DFT results

CuScSeS in C2/m by r2SCAN => mean atomic volume 19.6 Å3/atom